[r2SCAN] Ba4SbICl4 (Cm): volume of the unit cell (20 atoms) = 779.5 Å³